Computed values

1. PbGdFeTiO6 [Pc, #7]: HSE06, on the structure from r2SCAN optical dielectric constant ε$_∞$ calculated with HSE06 5.91
2. tetragonal titanium tin oxide (Ti$_2$SnO$_6$) [No. 136]: HSE06, on the structure from r2SCAN optical dielectric constant ε$_∞$ calculated with HSE06 5.22
3. ErBiO3 [R3c]: HSE06, on the structure from r2SCANh optical dielectric constant ε$_∞$ calculated with HSE06 4.52
4. Ba2YF7 [C2/c]: HSE06, on the structure from r2SCAN optical dielectric constant ε$_∞$ calculated with HSE06 2.45